manganese vanadium oxide MnV₅O₁₂ [C2]
functional: r²SCAN+U
formation energy: -2.4 eV/atom

Y₆CoNi intermetallic [Pmc2₁]
functional: DFT-r2SCAN
formation energy: -0.1 eV/atom

La₄Co₂In₅ intermetallic [P2/m]
functional: DFT-r2SCAN
formation energy: -0.4 eV/atom

A15 V₃Sn
functional: DFT-PBEsol
formation energy: -0.1 eV/atom
experiment: formation enthalpy -66.9 kJ/mol (cubic, 298 K)

RbCd₄P₂Bi [R3̄m]
functional: DFT-r2SCAN
formation energy: -0.2 eV/atom

Ge₄SSeTe₂ [R3m], R3m order with 10% unlike pairs
functional: DFT-r2SCAN
formation energy: -0.1 eV/atom

palladium aluminum chromium oxide PdAlCrO₆ [P4₂nm]
functional: DFT-r2SCAN
formation energy: -1.8 eV/atom

Rh3Si2 [P-3m1]
functional: DFT-r2SCAN
formation energy: -0.9 eV/atom

Eu₃Pt₂ intermetallic [R3̄]
functional: DFT-r2SCAN
formation energy: -1.0 eV/atom

Ba₂LaRh₉ intermetallic [R3̄m]
functional: DFT-r2SCAN
formation energy: -0.2 eV/atom

MgZn₃La₄Sn₄ intermetallic [C2/m]
functional: DFT-PBEsol
remark: doubtful: it relaxed to a cell whose proportions differ from the given one's by over 8%
formation energy: -0.6 eV/atom

strontium gold gallium sulfide Sr₂AuGaS₄ [Pmm2], no spin
functional: DFT-r2SCAN
formation energy: -1.5 eV/atom